PBEsol predicts that beta-sodium azide (+0.8% biaxial strain parallel to (0001)) has a lowest optical phonon at the zone centre (negative if imaginary) of 124.9 cm⁻¹.
r2SCAN predicts that LiAlSi [F-43m] has a lowest optical phonon at the zone centre (negative if imaginary) of 353.8 cm⁻¹.